Calculated properties

formula, symmetry, case, theory, remark, result, lab value
ordered W₀.₈₇₅Mo₀.₁₂₅Se₂, P-6m2, "iron substitutional on tungsten (Fe(W)), on the crystallographic 3k site with (x, y, z) = (0.83, 0.17, 0.5)", r2SCAN+rVV10 with HSE06 band edges, -, number of singly occupied orbitals in the +1 charge state 1; number of singly occupied orbitals in the 0 charge state 2; number of singly occupied orbitals in the -1 charge state 3; number of singly occupied orbitals in the -2 charge state 4, -
SrRhGa, P4/nmm, "(100) surface, 13.1 Å film", DFT-r2SCAN, -, mean nearest-neighbour (NN) spacing 2.675 Å; film thickness t from the outermost nuclear positions 11.26 Å; shortest interatomic distance 2.436 Å, -
Li6WO6, R-3, -, DFT-r2SCAN, -, electric field gradient Vzz at Li -0.122 ×10²¹ V/m²; Li quadrupolar asymmetry parameter ηQ 0.90; absolute value of eQV_zz/h at the lithium nucleus 0.118 MHz; max. NQR freq. (Li) 0.066 MHz; electric field gradient Vzz at W 2.67 ×10²¹ V/m²; W quadrupolar asymmetry parameter ηQ 0.00, -
RhSn₂, I4/mcm, "(110) biaxial strain, ε = +2%", MACE-MPA-0 (machine-learned potential), -, minimum optical phonon frequency ω_min at the Γ point (imaginary modes negative) 79.18 cm^-1, -
AlAsO₄, P2₁, -, MGGAC, -, electron band mass 0.56 m₀, -
Ti₅O₂, C2/m, -, r2SCAN+rVV10, -, width of the spectral range with hyperbolic behavior 0.00 eV; chroma C* 4; CIELAB L* 78; a* 0.00; CIELAB yellow-blue coordinate b* 4; minimum ħω_p over polarizations 1.71 eV, -
Ag₂CuGeS₄, I-4, -, DFT (LDA), -, volume 19.6 Å3/atom, -
Sr₂PdCu₂, C2/c, -, DFT-r2SCAN, -, plasma frequency ωp 3.11 eV; Fermi velocity vF (rms) 4.21 ×10⁵ m/s; bulk resistivity × electron mean free path 23.4 ×10⁻¹⁶ Ω m²; smallest principal plasma frequency 2.63 eV; max. plasma freq. 3.70 eV; ρλ product along the best axis 17.8 ×10⁻¹⁶ Ω m², -
LiZrPtGa, F-43m, -, DFT-HSE06, -, theoretical band gap 1.80 eV, -
SrSnP(001), P4/nmm, SrP termination above Sn, r2SCAN+rVV10, -, "surface relaxation Δz of the outer P atoms (relative to the slab center, outward positive) 0.06 Å; surface relaxation Δz of the outer Sr atoms (relative to the slab center, outward positive) -0.11 Å", -
Zr3NbRh2, P4/mmm, -, DFT-r2SCAN, -, hyperbolic window width 0.00 eV; average imaginary part of the interband relative permittivity (800–2500 nm) 53, -
V5Cr, Cmmm, "u: 2.3, j: 0.9, double counting: fixed, bands: pbesol, kelvin: 600", "PBEsol+DMFT at 600 K with U = 2.3 eV, J = 0.9 eV and a fixed double counting", -, magnetic-ion contribution to the states at the poorer edge of the DMFT gap (0 if there is no gap or a wide band sets it) 0.00 %, -
MgCr2O4, Cmcm, -, r2SCAN0, -, C33 412 GPa; C44 147 GPa; C66 132 GPa, -
BaLaAgTe₂Se, Cmcm, -, r2SCAN+rVV10, -, electric field gradient Vzz at La -2.59 ×10²¹ V/m²; La quadrupolar asymmetry parameter ηQ 0.61; absolute value of eQV_zz/h at the lanthanum nucleus 12.9 MHz; max. NQR freq. (La) 2.66 MHz; electric field gradient Vzz at Te 15.8 ×10²¹ V/m²; Te quadrupolar asymmetry parameter ηQ 0.11, -
K₂MgThTe₄, P2/m, -, r2SCAN+rVV10, -, effective electron mass in the b direction 0.44 m₀; me* along [101] 0.64 m₀; electron effective mass at 6° from [10−1] 12 m₀, -
ZnSn₂O₅, Cmcm, valence-band holes, r2SCAN with spin–orbit coupling, -, Seebeck coefficient S at T = 300 K and doping concentration 1e+18 cm⁻³ 701 μV/K; Seebeck coefficient S at T = 300 K and doping concentration 1e+19 cm⁻³ 503 μV/K; Seebeck coefficient S at T = 300 K and doping concentration 1e+20 cm⁻³ 306 μV/K, -
CuAl₃Se₅, P1, -, DFT-r2SCAN, without LO-TO splitting, highest optical phonon frequency at Γ 406 cm^-1, -
Rb₃LiCd₂F₉, P-3m1, -, DFT-r2SCAN, -, total magnetic moment per atom 0.07 Bohr magnetons per atom, -
K2Hf6N3S6, P-31m, -, DFT-r2SCAN, -, enthalpy of formation -1.78 eV atom⁻¹, -
CdNiGe₂O₆, C2/c, -, r2SCAN+U, -, electron DOS effective mass 0.31 m₀; effective density of states in the conduction band at 300 K 4.3e+18 cm^-3; energy separation to the next conduction band of the same spin 1.86 eV; effective mass (holes) 5.8 m₀; DOS effective mass m*_DOS (holes) 9.9 m₀; effective density of states in the valence band at 300 K 7.8e+20 cm^-3, -
RbInBr3, P-3, -, r2SCAN+rVV10, -, bulk-to-shear modulus ratio 2.35; longitudinal acoustic velocity 2.40 km/s; transverse wave speed cT 1.25 km/s; Debye sound velocity vD 1.40 km/s; Debye temperature 127 K; minimum lattice thermal conductivity κ_min 0.25 W/mK, -
Sc₄C(10-10), P-3m1, 2 Sc termination above C, DFT-r2SCAN, -, azimuthally averaged tensile surface stress 0.6 N/m, -
LiY₃Rh₂, P-3m1, -, DFT-r2SCAN, -, dNN(Y–Rh) 2.93 Å; dNN(Li–Y) 3.01 Å, -
ordered MoSe₀.₅S₁.₅, P3m1, -, HSE06 with spin–orbit coupling, -, undoped conductivity σ along lattice vector a divided by scattering time τ at 600 K 0.00011 ×10¹⁸ per Ω m s; undoped conductivity σ along lattice vector a divided by scattering time τ at 900 K 0.0081 ×10¹⁸ per Ω m s, -
H, P6₃/mmc, -, r2SCAN with spin–orbit coupling, -, r2SCAN band gap with spin-orbit coupling 9.33 eV, "H2 (solid, P63/mmc): optical gap = 11.1 eV (solid hydrogen, absorption edge, approximate)"
Sc6FeS2, P-62m, -, DFT-r2SCAN, -, μ0M 0.13 T; spin polarisation at the Fermi level -8 %, -
In4AsP3, Amm2, -, DFT-r2SCAN, -, "aa component of the lattice thermal conductivity tensor at 300 K (BTE with r2SCAN force constants) 37.80 W/mK; r2SCAN lattice thermal conductivity κL in the b direction at 300 K from the phonon Boltzmann equation 33.77 W/mK; κL along c at 300 K (r2SCAN-BTE) 35.83 W/mK; phonon mean free path at 50% cumulative lattice thermal conductivity at 300 K (BTE, r2SCAN) 643.3 nm; direction-averaged phonon thermal conductivity of the isotopically pure crystal at 300 K from the Boltzmann transport equation with r2SCAN 35.93 W/mK; fractional four-phonon contribution to the inverse lifetime of heat-carrying phonons at 300 K from Boltzmann transport theory at the r2SCAN level 27.3 %", -
PbIn₂CrF₈, P-1, -, r2SCAN+U, -, mean atoms-in-molecules (AIM) charge on Pb 1.63 e; mean atoms-in-molecules (AIM) charge on In 1.55 e; mean atoms-in-molecules (AIM) charge on Cr 1.57 e; mean atoms-in-molecules (AIM) charge on F -0.79 e, -
Ca₂MgAu₃Ga₄, P-4m2, -, DFT-r2SCAN, -, ρλ along the worst axis 15.0 ×10⁻¹⁶ Ω m², -
Sc₂RhSi₃, Cm, -, DFT-r2SCAN, -, "ε″ (interband, 0.5 eV) 63; ε″ (interband, 0.75 eV) 58; ε″ (interband, 1 eV) 49; ε″ (interband, 1.25 eV) 33; ε″ (interband, 1.5 eV) 25; ε″ (interband, 2 eV) 20", -
Dy₂RhSi₃, P6₃/mmc, -, DFT-r2SCAN, -, ρλ along the worst axis 35.0 ×10⁻¹⁶ Ω m², -
NaInNpCl₆, P-31c, -, r2SCAN+U, -, dNN(Np–Cl) 2.62 Å; dNN(Na–Cl) 2.80 Å; dNN(In–Cl) 3.16 Å, -